Calculated properties

Within GGA-PBEsol, gamma-P3N5 (Imm2) is found to have a conventional cell volume (Z = 2) of 149.1 Å³.